First-principles data

Q: What does r2SCAN give for Ir8PdZnB6 in Pmmm?
A: The E_f is -0.25 eV atom⁻¹.

Task: estimate the PET-OMat-S (machine-learned potential) result for Mg3La3RuPd2 in P-62m.
Answer: E_f -0.50 eV atom⁻¹

Task: estimate the r2SCAN result for Ca3IrAg in Fmmm.
Answer: E_f -0.31 eV atom⁻¹

Q: What does r2SCAN give for a sheet of GeBiSbSe4?
A: The E_f is -0.26 eV atom⁻¹.